First-principles data

Compound	System	Method	Theoretical G0W0 direct quasiparticle gap [eV]
monoclinic gallium oxide	gap: G0W0	G0W0 from r²SCAN	4.94